1. Sc2CuC2 (C2/m): DFT-r2SCAN conventional cell volume (Z = 4) 275.6 Å³